At the SCAN level, magnesium aluminum oxide spinel (Fd-3m, #227) shows a unit cell volume of 524.2 Å³ and a number of formula units Z of 8.
At the SevenNet-l3i5 (machine-learned potential) level, In<sub>4</sub>O<sub>4</sub>TeSe (Cmmm, #65) shows a unit cell volume of 333.6 Å³ and a number of atoms in the cell of 20.
At the r2SCAN+rVV10 level, the tin antimonide Sn<sub>3</sub>Sb<sub>4</sub> (R-3m, #166) shows a unit cell volume (hexagonal axes) of 1227 Å³ and a number of formula units Z of 6.
At the rigid-ion Morse (force field) level, Li2CaGeO4 (I-42m) shows a cell volume of 176.6 Å³ and a number of atoms in the cell of 16.